Computed values

ordered In1.5Ga0.5F3 [Fmmm], hole transport; HSE06 + SOC; Seebeck coefficient α for a doping density of 1e+18/cm³ at 600 K 636 uV/K; Seebeck coefficient α for a doping density of 1e+19/cm³ at 600 K 438 uV/K; Seebeck coefficient α for a doping density of 1e+20/cm³ at 600 K 242 uV/K; Seebeck coefficient α for a doping density of 1e+21/cm³ at 600 K 86 uV/K